First-principles data

[r2SCAN+U] monoclinic SrAg2CrF8 in P2/m: V/N = 14.1 Å³/atom
[r2SCAN] hexagonal YAgAu4 in P6/mmm: density of states at the Fermi level = 0.37 per eV per atom
[r2SCAN] orthorhombic SrMgAgZn2 in Imm2: resistivity–mean free path product along the worst axis = 14.4 ×10⁻¹⁶ Ω m²
[HSE06] triclinic Pr5Si2O8(SeO3)3F in P-1, point defect O_F (remark: 4f levels left out): trap level Et − Ev (0/1+) = 0.58 eV, trap depth Ec − Et (0/1+) = 5.00 eV, trap level Et − Ev (1-/0) = 1.23 eV, trap depth Ec − Et (1-/0) = 4.35 eV
[r2SCAN] GaO in P41212: highest phonon frequency ω_max = 815 cm-1, phonon band center = 340 cm-1, Debye temperature θD from the average phonon frequency = 652 K, largest gap in the phonon spectrum = 115 cm-1, vibrational zero-point energy = 63.2 meV per atom, specific heat at constant volume at 298 K = 0.453 kJ/(kg K)
[r2SCAN] CaY2Ge4O12 in Cmme: root-mean-square displacement of Ca along one axis at 0 K = 0.051 Å, root-mean-square displacement of Y along one axis at 0 K = 0.037 Å, root-mean-square displacement of Ge along one axis at 0 K = 0.035 Å, root-mean-square displacement of O along one axis at 0 K = 0.057 Å
[r2SCAN] monoclinic Y5ScP6 in C2/m: C46 = 16.9 GPa
[HSE06] orthorhombic Ba2SrCaP2O in Cmme: V/N = 27.0 Å³/atom